First-principles data

- Nd(HCO2)3 (R3m): DFT (r2SCAN) optical permittivity ε_opt 2.93, ionic dielectric constant 3.84, index of refraction (n) 1.71, birefringence 0.015, reflectivity below the band gap 0.069, αe 12.3 Å³ per formula unit
- Ba2HFI2 (P-4m2), -0.8% uniaxial strain along [110]: DFT (PBEsol) lowest optical-branch frequency at the BZ center (negative for an imaginary mode) 64.49 1/cm, average high-frequency dielectric constant 4.380, direction-averaged n(0) 2.093
- SrCu2Ga3 (Cmcm): DFT (r2SCAN) CIELAB lightness L* 82, a* 0.00, b* coordinate in CIELAB colour space 0.00, chroma C* 0.00
- ScPt2Sn (Cmcm): DFT (r2SCAN) Sc 3d PDOS per atom integrated over occupied states 1.8, centre of gravity of the occupied Sc 3d states with respect to the Fermi energy -2.78 eV, Pt 5d PDOS per atom integrated over occupied states 9.0, centre of gravity of the occupied Pt 5d states with respect to the Fermi energy -3.56 eV, Sn 5s PDOS per atom integrated over occupied states 1.5, centre of gravity of the occupied Sn 5s states with respect to the Fermi energy -7.93 eV